First-principles data

DFT (PBE) run on barium aluminum vanadium sulfide (Ba2AlVS6) in No. 123 finished: unit cell volume = 218.6 Å³, number of atoms in the cell = 10, volume per atom = 21.86 Å³
r2SCAN+rVV10 run on sodium platinum antimonide (Na3PtSb2) in No. 71 finished: unit cell volume = 297.5 Å³, number of formula units Z = 2